Calculated properties

| crystal | space group | functional | unit-cell volume (Z = 2) [Å³] | volume per atom [Å³] |
|---|---|---|---|---|
| In2SSe2 | Cm | r²SCAN | 290.2 | 29.02 |